1. C₇H₇BrN₂O in P2₁, no. 4: r²SCAN+rVV10 shifted to the HSE06 gap energy at which direct absorption first reaches 1 per micrometre 4.79 eV, theoretical optical absorption onset relative to E_g 0.20 eV, energy at which direct absorption first reaches 10 per micrometre 4.80 eV, α_direct at λ = 589 nm 0.00 per μm, ideal PCE at 0.5 μm absorber thickness (direct transitions only) 0.0 %
2. Zn2InO2(PO4) in C2/c: r²SCAN shifted to the HSE06 gap energy at which direct absorption first reaches 1 per micrometre 4.28 eV, theoretical optical absorption onset relative to E_g 0.21 eV, energy at which direct absorption first reaches 10 per micrometre 5.67 eV, α_direct at λ = 589 nm 0.00 per μm, ideal PCE at 0.5 μm absorber thickness (direct transitions only) 0.0 %
3. Dy₂Hf₂Mo₇O₂₈ in C2/c, no. 15: r²SCAN shifted to the HSE06 gap (remark: 4f levels left out) energy at which direct absorption first reaches 1 per micrometre 5.11 eV, theoretical optical absorption onset relative to E_g 0.44 eV, energy at which direct absorption first reaches 10 per micrometre 5.41 eV, α_direct at λ = 589 nm 0.00 per μm, ideal PCE at 0.5 μm absorber thickness (direct transitions only) 0.0 %
4. HgGeS₃ in P1̄, no. 2: r²SCAN+rVV10 shifted to the HSE06 gap energy at which direct absorption first reaches 1 per micrometre 3.02 eV, theoretical optical absorption onset relative to E_g 0.16 eV, energy at which direct absorption first reaches 10 per micrometre 3.45 eV, α_direct at λ = 589 nm 0.00 per μm, ideal PCE at 0.5 μm absorber thickness (direct transitions only) 4.5 %